Simulation summary

Within DFT-r2SCAN, Ni2In-type MnCoSi (P63/mmc) is found to have a resistivity times mean free path along worst axis of 73.5 ×10⁻¹⁶ Ω m².
Within DFT-r2SCAN, Sr2Pd4AgGa3 (P-4m2, tetragonal) is found to have a resistivity times mean free path along worst axis of 23.3 ×10⁻¹⁶ Ω m².
Ni9Al3C (P4/mmm) was studied in DFT-r2SCAN, where its resistivity times mean free path along worst axis equals 30.4 ×10⁻¹⁶ Ω m².
Within DFT-r2SCAN, SrLa2Pt (R-3m, rhombohedral) is found to have a resistivity times mean free path along worst axis of 28.5 ×10⁻¹⁶ Ω m² and a spin polarisation of current of 0.0 %.
Within DFT-r2SCAN, Ag2Au7Zn2 (P-1, triclinic) is found to have a resistivity times mean free path along worst axis of 15.2 ×10⁻¹⁶ Ω m².
Within DFT-r2SCAN, Ir2Zn5Ga (Immm, orthorhombic) is found to have a resistivity times mean free path along worst axis of 32.1 ×10⁻¹⁶ Ω m².
SrAuSn (Pnma, orthorhombic) was studied in DFT-r2SCAN, where its resistivity times mean free path along worst axis equals 116 ×10⁻¹⁶ Ω m².
Within r2SCAN+rVV10, TaNb2Se2S4 (P3m1, trigonal) is found to have a resistivity times mean free path along worst axis of 89.7 ×10⁻¹⁶ Ω m² and a spin polarisation of current of 24 %.
Ca2Pd3AgAl4 (P-4m2, tetragonal) was studied in DFT-r2SCAN, where its resistivity times mean free path along worst axis equals 19.9 ×10⁻¹⁶ Ω m².
Within DFT-r2SCAN, Y2CoIrGa (Imm2, orthorhombic) is found to have a resistivity times mean free path along worst axis of 32.7 ×10⁻¹⁶ Ω m² and a spin polarisation of current of 48 %.
Within DFT-r2SCAN, Pd5AlP (P4/mmm, tetragonal) is found to have a resistivity times mean free path along worst axis of 38.0 ×10⁻¹⁶ Ω m².
La5Al3 (I4/mcm) was studied in DFT-r2SCAN, where its resistivity times mean free path along worst axis equals 31.7 ×10⁻¹⁶ Ω m² and its spin polarisation of current equals 9 %.
Within DFT-r2SCAN, AuZn3 (Pmmn, orthorhombic) is found to have a resistivity times mean free path along worst axis of 10.8 ×10⁻¹⁶ Ω m².
Mg7InBi6 (R3, rhombohedral) was studied in r2SCAN+rVV10, where its resistivity times mean free path along worst axis equals 52.5 ×10⁻¹⁶ Ω m².
Within DFT-r2SCAN, Rh2GeSb (Pmn21, orthorhombic) is found to have a resistivity times mean free path along worst axis of 55.5 ×10⁻¹⁶ Ω m².
rhombohedral chromium sesquiselenide was studied in DFT-r2SCAN, where its resistivity times mean free path along worst axis equals 937 ×10⁻¹⁶ Ω m² and its spin polarisation of current equals 100 %.